In3P2As (space group I-4m2, No. 119) by PBEsol (remark: doubtful: the gap is so narrow that the bands may be inverted) → hole conductivity effective mass (directional harmonic mean) 0.051 m₀
rubidium dichloroiodide (space group R-3m, No. 166) by r2SCAN → hole conductivity effective mass (directional harmonic mean) 1.352 m₀
GeSiO4 (space group C2, No. 5), +3% uniaxial strain along [001] by r2SCAN (remark: doubtful) → hole conductivity effective mass (directional harmonic mean) 3.071 m₀
LiMgP (space group P-62m, No. 189) by PBEsol (remark: doubtful: the gap is so narrow that the bands may be inverted) → hole conductivity effective mass (directional harmonic mean) 0.321 m₀
cubic caesium calcium bromide by PBEsol (remark: doubtful) → hole conductivity effective mass (directional harmonic mean) 1.276 m₀
Zn2CaN2 (space group P-3m1, No. 164) by LDA → hole conductivity effective mass (directional harmonic mean) 0.330 m₀
monoclinic lithium metatitanate, -1% biaxial strain in the (100) plane by PBE (remark: doubtful) → hole conductivity effective mass (directional harmonic mean) 1.557 m₀
ZnMgSe2 (space group P3m1, No. 156) by PBEsol → hole conductivity effective mass (directional harmonic mean) 0.334 m₀, G_VRH 19.15 GPa, modulus of elasticity (Hill average) 51.48 GPa, single-crystal elastic constant C11 82.49 GPa, single-crystal elastic constant C12 43.39 GPa
GeSiC2 (space group P-4m2), -0.5% uniaxial strain along [001] by revPBE+D3(BJ) → hole conductivity effective mass (directional harmonic mean) 0.428 m₀
CuNa2KO2 (space group I4mm, No. 107), at 12 GPa by LDA (remark: doubtful) → hole conductivity effective mass (directional harmonic mean) 2.138 m₀
magnesia by PBEsol+D3 → hole conductivity effective mass (directional harmonic mean) 0.848 m₀
AlGa2Lu2N5 (space group I4mm, No. 107) by PBE → hole conductivity effective mass (directional harmonic mean) 0.354 m₀
NaCl-type sodium bromide by WC → hole conductivity effective mass (directional harmonic mean) 0.963 m₀
cuprite dicopper oxide, +0.5% biaxial strain in the (001) plane by MS2 → hole conductivity effective mass (directional harmonic mean) 0.333 m₀; vs experimental value: unstrained Cu2O (Pn-3m): hole mass = 0.56 m_e
Cd6S5Se (space group P3m1, No. 156), -0.8% biaxial strain in the (10-10) plane by PBEsol → hole conductivity effective mass (directional harmonic mean) 0.345 m₀, energy difference ΔE with respect to the unstrained lattice 0.908 meV per atom, half-trace of the in-plane stress tensor (compression negative) -0.632 GPa
BeTe (space group F-43m), +2% uniaxial strain along [111], other dimensions held by PBEsol → hole conductivity effective mass (directional harmonic mean) 0.283 m₀, energy difference ΔE with respect to the unstrained lattice 3.151 meV per atom, axial stress under uniaxial loading (tensile positive) 2.465 GPa